Calculated properties

formula & space group & functional & result \\
\hline
Pb$_{6}$C$_{5}$Ge & No. 156 & rev-vdW-DF2 & conventional cell volume 251.6 Å³; number of atoms in the cell 12 \\
Ti4PdIn & P4/mmm & r²SCAN & unit cell volume (6 atoms) 103.3 Å³; volume per atom 17.22 Å³ \\
NbRh$_{3}$Ga$_{2}$ & No. 123 & GGA-PBEsol & cell volume 84.17 Å³; number of atoms in the cell 6 \\
CaBi$_{2}$SnO$_{6}$ & No. 146 & HSE & unit-cell volume (hexagonal axes, Z = 3) 451.5 Å³ \\
Ta$_{2}$NiRu & No. 139 & r²SCAN & volume of the unit cell (Z = 2) 119.3 Å³; volume per atom 14.91 Å³ \\
KCrMo$_{2}$O$_{8}$ & No. 164 & r2SCAN+U & unit cell volume (12 atoms) 194.5 Å³ \\
Ti$_{6}$AgAu & No. 200 & WC & unit cell volume 129.4 Å³; number of formula units Z 1 \\
Ge$_{5}$SiN$_{8}$ & No. 216 & r²SCAN & unit cell volume 538.6 Å³; number of formula units Z 4 \\
CaPbIn$_{2}$O$_{6}$ & No. 146 & r²SCAN & cell volume V (hexagonal axes) 405.3 Å³; number of atoms in the cell 30 \\
IrSbTe & No. 198 & r2SCAN+D4 & unit cell volume (Z = 4) 265.2 Å³ \\
Ca$_{4}$Mg$_{3}$CdAs$_{4}$I$_{4}$ & No. 164 & HSE & volume of the unit cell (32 atoms) 1006 Å³ \\
In2AlGa3N6 & P1 & GGA-PBEsol & unit cell volume (12 atoms) 148.9 Å³ \\
HfCr$_{6}$P$_{4}$ & No. 187 & GGA-PBEsol & unit cell volume (11 atoms) 133.0 Å³; volume per atom 12.10 Å³ \\
CoPtAgCu & No. 25 & r2SCAN+rVV10 & unit cell volume 55.51 Å³; number of formula units Z 1 \\
KLuO$_{2}$ & No. 194 & r2SCAN+D3(BJ)-ATM & unit cell volume 120.4 Å³; number of atoms in the cell 8 \\
CsSrH$_{3}$ & No. 221 & SevenNet-0 (machine-learned potential) & conventional cell volume (Z = 1) 118.4 Å³ \\